Computed values

Ti₄TaMn₅ in P4/mmm was studied in DFT-r2SCAN, where its average imaginary part of the interband relative permittivity (800–2500 nm) equals 35. 1L-MoTe₂/As(0001) was studied in r²SCAN+rVV10, where its unrelaxed separation energy per unit area equals 0.274 J/m^2, its height of the monolayer above the substrate surface equals 3.61 Å, its contact work function equals 4.28 eV and its sheet-induced vacuum level shift equals -0.111 eV. MnSn₂ in Fddd was studied in DFT-r2SCAN, where its N(EF) equals 0.47 per eV per atom. Li₂PtH₆ in Fm3̄m was studied in DFT-r2SCAN, where its electronic dielectric constant equals 3.85, its ionic contribution to the dielectric constant equals 8.49, its refractive index n equals 1.96, its refractive index anisotropy (Δn) equals 0.000, its sub-bandgap reflectance equals 0.105 and its αel equals 8.71 Å³ per formula unit.